Computed values

We ran HSE06 on triclinic KGdYCl4 [P1] and found that its computed smallest direct band-gap energy E_g,dir is 1.24 eV.
We ran HSE06 on tetragonal CaTaO2N [I4/mcm] and found that its computed smallest direct band-gap energy E_g,dir is 2.47 eV, its computed band gap in the presence of spin-orbit coupling is 2.33 eV and its computed smallest direct gap including spin–orbit coupling (SOC) is 2.36 eV. As measured, CaTaO2N (perovskite, Pnma) has a band gap of 2.4 eV.
When monoclinic C5H5BBrF4N [C2/c] is calculated with HSE06, the computed smallest direct band-gap energy E_g,dir is 4.88 eV and the computed band gap in the presence of spin-orbit coupling is 4.76 eV.
We ran HSE06 on triclinic NaTlCo2Cl8 [P-1] and found that its computed smallest direct band-gap energy E_g,dir is 2.36 eV and its computed band gap in the presence of spin-orbit coupling is 2.32 eV.
We ran PBE0 on tellurobismuthite (Bi2Te3) and found that its computed smallest direct band-gap energy E_g,dir is 1.71 eV. In the lab, it shows a smallest direct gap of 0.18 eV.
We ran HSE06 on orthorhombic Sr3MgGe2 [Ibam] and found that its computed smallest direct band-gap energy E_g,dir is 0.86 eV and its computed band gap in the presence of spin-orbit coupling is 0.86 eV.
We ran HSE06 on monoclinic HgPuV2O8 [C2/m] and found that its computed smallest direct band-gap energy E_g,dir is 3.21 eV.
We ran HSE06 on Rb3(SeO4)2 [C2] and found that its computed smallest direct band-gap energy E_g,dir is 2.12 eV.